Simulation summary

Task: estimate the r²SCAN result for Hf1 La1 O6 Sb1 (No. 149) (evaluated at temperature T = 300 K).
Answer: cubic forces at classical thermal displacements percent of harmonic 15, four phonon percent of heat carrying phonons scattering 4 and tunnelling percent of conductivity 3

Task: estimate the r²SCAN+U result for B4 Bi1 Cr3 O12 (No. 155) (evaluated at temperature T = 300 K).
Answer: cubic forces at classical thermal displacements percent of harmonic 12, four phonon percent of heat carrying phonons scattering 7 and tunnelling percent of conductivity 5

Q: What does r²SCAN+U give for Mg2 Ni1 O3 (No. 71) (evaluated at temperature T = 300 K)?
A: The cubic forces at classical thermal displacements percent of harmonic is 15, the four phonon percent of heat carrying phonons scattering is 6 and the tunnelling percent of conductivity is 1.

Q: What does r²SCAN give for colquiriite-type LiSrAlF6 (evaluated at temperature T = 300 K)?
A: The cubic forces at classical thermal displacements percent of harmonic is 17, the four phonon percent of heat carrying phonons scattering is 12 and the tunnelling percent of conductivity is 21.

Q: What does r²SCAN give for Cd1 Mg1 S2 (No. 160) (evaluated at temperature T = 300 K)?
A: The cubic forces at classical thermal displacements percent of harmonic is 22, the four phonon percent of heat carrying phonons scattering is 16 and the tunnelling percent of conductivity is 1.

Q: What does r²SCAN+U give for columbite CoNb2O6 (evaluated at temperature T = 600 K)?
A: The cubic forces at classical thermal displacements percent of harmonic is 21, the four phonon percent of heat carrying phonons scattering is 8 and the tunnelling percent of conductivity is 29.

Task: estimate the r²SCAN result for As1 O6 Sb1 Sr1 (No. 149) (evaluated at temperature T = 600 K).
Answer: cubic forces at classical thermal displacements percent of harmonic 17, four phonon percent of heat carrying phonons scattering 9 and tunnelling percent of conductivity 7

Q: What does r²SCAN+rVV10 give for Ba2 S3 (No. 109) (evaluated at temperature T = 300 K)?
A: The cubic forces at classical thermal displacements percent of harmonic is 21, the four phonon percent of heat carrying phonons scattering is 22 and the tunnelling percent of conductivity is 19.

Task: estimate the r²SCAN result for Sr2HfSnO6 (P21/c) (at 300 K).
Answer: cubic forces at classical thermal displacements percent of harmonic 14, four phonon percent of heat carrying phonons scattering 9 and tunnelling percent of conductivity 10

Task: estimate the r²SCAN result for Ag1 O6 Ta1 W1 (No. 146) (evaluated at temperature T = 600 K).
Answer: cubic forces at classical thermal displacements percent of harmonic 21, four phonon percent of heat carrying phonons scattering 18 and tunnelling percent of conductivity 30

Q: What does r²SCAN give for CdSc2S4 (Fd-3m) (at 600 K)?
A: The cubic forces at classical thermal displacements percent of harmonic is 27, the four phonon percent of heat carrying phonons scattering is 14 and the tunnelling percent of conductivity is 11.

Task: estimate the r²SCAN result for Ag2GaSbS4 (Pmn21) (at 300 K).
Answer: cubic forces at classical thermal displacements percent of harmonic 23, four phonon percent of heat carrying phonons scattering 17 and tunnelling percent of conductivity 18

Q: What does r²SCAN+rVV10 give for Ba1 Br1 Sb1 (No. 11) (evaluated at temperature T = 300 K)?
A: The cubic forces at classical thermal displacements percent of harmonic is 23, the four phonon percent of heat carrying phonons scattering is 15 and the tunnelling percent of conductivity is 3.

Task: estimate the r²SCAN result for As1 In1 O3 (No. 160) (evaluated at temperature T = 300 K).
Answer: cubic forces at classical thermal displacements percent of harmonic 15, four phonon percent of heat carrying phonons scattering 13 and tunnelling percent of conductivity 2

Q: What does r²SCAN+U give for Bi1 Fe1 Mg2 O6 (No. 146) (evaluated at temperature T = 600 K)?
A: The cubic forces at classical thermal displacements percent of harmonic is 21, the four phonon percent of heat carrying phonons scattering is 6 and the tunnelling percent of conductivity is 12.

Q: What does r²SCAN give for MnP-type PtGe (No. 62) (evaluated at temperature T = 600 K)?
A: The cubic forces at classical thermal displacements percent of harmonic is 29, the four phonon percent of heat carrying phonons scattering is 20 and the tunnelling percent of conductivity is 12.

Q: What does r²SCAN give for BaNb2O6 (C2221) (at 300 K)?
A: The cubic forces at classical thermal displacements percent of harmonic is 15, the four phonon percent of heat carrying phonons scattering is 10 and the tunnelling percent of conductivity is 34.

Task: estimate the r²SCAN result for Al5 Co2 (No. 194) (evaluated at temperature T = 600 K).
Answer: cubic forces at classical thermal displacements percent of harmonic 19, four phonon percent of heat carrying phonons scattering 7 and tunnelling percent of conductivity 15

Task: estimate the r²SCAN+U result for MnSnO3 (R3c) (at 300 K).
Answer: cubic forces at classical thermal displacements percent of harmonic 15, four phonon percent of heat carrying phonons scattering 6 and tunnelling percent of conductivity 3

Q: What does r²SCAN give for La2 O5 Sr2 (No. 64) (evaluated at temperature T = 300 K)?
A: The cubic forces at classical thermal displacements percent of harmonic is 13, the four phonon percent of heat carrying phonons scattering is 10 and the tunnelling percent of conductivity is 25.

Task: estimate the r²SCAN+rVV10 result for Al2 Sr1 Te4 (No. 97) (evaluated at temperature T = 600 K).
Answer: cubic forces at classical thermal displacements percent of harmonic 26, four phonon percent of heat carrying phonons scattering 20 and tunnelling percent of conductivity 13

Q: What does r²SCAN give for F3 N1 Sr3 (No. 221) (evaluated at temperature T = 300 K)?
A: The cubic forces at classical thermal displacements percent of harmonic is 18, the four phonon percent of heat carrying phonons scattering is 14 and the tunnelling percent of conductivity is 5.

Q: What does r²SCAN give for bcc Mo (evaluated at temperature T = 600 K)?
A: The cubic forces at classical thermal displacements percent of harmonic is 13, the four phonon percent of heat carrying phonons scattering is 16 and the tunnelling percent of conductivity is 0.00.

Task: estimate the r²SCAN result for orthorhombic NiGe (No. 62) (evaluated at temperature T = 300 K).
Answer: cubic forces at classical thermal displacements percent of harmonic 20, four phonon percent of heat carrying phonons scattering 6 and tunnelling percent of conductivity 3

Q: What does r²SCAN give for O4 Rh1 Sr2 (No. 142) (evaluated at temperature T = 300 K)?
A: The cubic forces at classical thermal displacements percent of harmonic is 18, the four phonon percent of heat carrying phonons scattering is 15 and the tunnelling percent of conductivity is 13.

Task: estimate the r²SCAN result for Al2 O5 Ti1 (No. 36) (evaluated at temperature T = 300 K).
Answer: cubic forces at classical thermal displacements percent of harmonic 12, four phonon percent of heat carrying phonons scattering 15 and tunnelling percent of conductivity 14

Task: estimate the r²SCAN result for Ba2Lu2O5 (Ima2) (at 600 K).
Answer: cubic forces at classical thermal displacements percent of harmonic 24, four phonon percent of heat carrying phonons scattering 16 and tunnelling percent of conductivity 32

Q: What does r²SCAN give for Sr5NbN5 (Pbcm) (at 600 K)?
A: The cubic forces at classical thermal displacements percent of harmonic is 21, the four phonon percent of heat carrying phonons scattering is 10 and the tunnelling percent of conductivity is 35.

Task: estimate the r²SCAN result for Ga1 N4 Ta1 Zn2 (No. 31) (evaluated at temperature T = 300 K).
Answer: cubic forces at classical thermal displacements percent of harmonic 15, four phonon percent of heat carrying phonons scattering 5 and tunnelling percent of conductivity 0.00

Task: estimate the r²SCAN result for Nb2 Pt1 Ru1 Sn2 (No. 122) (evaluated at temperature T = 600 K).
Answer: cubic forces at classical thermal displacements percent of harmonic 18, four phonon percent of heat carrying phonons scattering 6 and tunnelling percent of conductivity 5

Task: estimate the r²SCAN+U result for o-ErMnO3 (evaluated at temperature T = 300 K).
Answer: cubic forces at classical thermal displacements percent of harmonic 15, four phonon percent of heat carrying phonons scattering 7 and tunnelling percent of conductivity 9

Task: estimate the r²SCAN result for LiHo3Ge2O8F2 (C2/c) (at 600 K).
Answer: cubic forces at classical thermal displacements percent of harmonic 21, four phonon percent of heat carrying phonons scattering 15 and tunnelling percent of conductivity 39